Simulation summary

Calculations on CrRhGeO$_6$ (P4$_2$nm, No. 102) with r2SCAN+U yield a per-axis rms displacement of Cr atoms from equilibrium at 298 K of 0.051 Å, a per-axis rms displacement of Rh atoms from equilibrium at 298 K of 0.045 Å, a per-axis rms displacement of Ge atoms from equilibrium at 298 K of 0.053 Å and a per-axis rms displacement of O atoms from equilibrium at 298 K of 0.064 Å.